First-principles data

Y₂SiWO₈ (No. 82) was studied in LDA+U, where its calculated smallest direct gap equals 3.015 eV. Within r2SCAN+rVV10, SrAg₂Rb₂Br₆ (No. 12) is found to have a distance to the next valence band of 0.11 eV.